Computed values

| formula | space group | functional | result |
|---|---|---|---|
| MoAsI | P-6m2 | LDA | volume of the unit cell (6 atoms) 123.1 Å³; volume per atom 20.52 Å³ |
| cubic LaAlO<sub>3</sub> | - | MACE-MPA-0+D3(BJ) (machine-learned potential) | unit cell volume (Z = 1) 54.40 Å³ |
| Pt2GaGe2 | P63/mmc | r2SCAN | volume of the conventional unit cell 175.7 Å³; number of atoms in the cell 10 |
| SnZr2MoS8 | P3m1 | PBE+D3(BJ) | volume of the conventional unit cell (12 atoms) 247.4 Å³; volume per atom 20.62 Å³ |
| Sn<sub>3</sub>WO<sub>6</sub> | C2/c | r²SCAN+rVV10 | cell volume V 1299 Å³; number of atoms in the cell 80; volume per atom 16.24 Å³ |
| CaB<sub>2</sub>ZrS<sub>3</sub>O<sub>3</sub> | P1 | WC | cell volume V (10 atoms) 149.3 Å³; volume per atom 14.93 Å³ |
| SnO | Cmcm | optB86b-vdW | unit cell volume 170.7 Å³; number of atoms in the cell 8; volume per atom 21.34 Å³ |
| TaPt3 | Pmmn | r2SCAN | cell volume V 125.1 Å³; number of atoms in the cell 8; volume per atom 15.64 Å³ |
| In2CoNiBi2 | R3m | r2SCAN | volume of the unit cell (hexagonal axes, Z = 3) 383.6 Å³ |
| Pb<sub>2</sub>SnO<sub>4</sub> | Pnma | r2SCAN | cell volume V (28 atoms) 515.0 Å³; volume per atom 18.39 Å³ |
| Sn<sub>2</sub>SiGeO<sub>8</sub> | Immm | PBEsol | unit cell volume 248.8 Å³; number of formula units Z 2 |
| LiYSF<sub>2</sub> | Cmcm | r2SCAN | conventional cell volume (Z = 4) 287.8 Å³; volume per atom 14.39 Å³ |
| HfZrAsP | P-3m1 | r2SCAN | unit cell volume 152.7 Å³; number of formula units Z 2 |
| Ti6VW3Si6 | P312 | PET-MAD-S 1.6 (machine-learned potential) | unit cell volume (Z = 1) 238.2 Å³ |
| Al<sub>3</sub>SbAs<sub>2</sub> | P-3m1 | PBEsol | unit cell volume (Z = 1) 118.6 Å³; volume per atom 19.77 Å³ |
| LaCoAlCmO6 | Pm | r²SCAN+U | unit cell volume (20 atoms) 217.0 Å³ |
| Na<sub>2</sub>Nb<sub>2</sub>Se<sub>3</sub>Te | P3m1 | PBEsol | unit cell volume (8 atoms) 168.7 Å³; volume per atom 21.09 Å³ |
| Ga<sub>5</sub>AlSbAs<sub>5</sub> | Pm | PBE | cell volume (Z = 1) 297.8 Å³ |
| KFeO<sub>2</sub> | Cmcm | r²SCAN+U | cell volume V 237.4 Å³; number of formula units Z 4 |
| La<sub>3</sub>P<sub>2</sub>S | P-3m1 | vdW-DF3-opt1 | conventional cell volume (6 atoms) 157.9 Å³; volume per atom 26.32 Å³ |
| Dy<sub>2</sub>(SeO<sub>4</sub>)<sub>3</sub> | Pbcn | HSE06 | cell volume V (68 atoms) 1250 Å³ |
| ScTiCu4ZnAl | P4/mmm | PBEsol | volume of the unit cell (8 atoms) 109.0 Å³; volume per atom 13.63 Å³ |
| BaReN<sub>3</sub> | Cmcm | MS-PBEl | unit cell volume 331.5 Å³; number of atoms in the cell 20 |
| Hg2WO4 | C2/c | r²SCAN+rVV10 | cell volume V (Z = 4) 450.6 Å³ |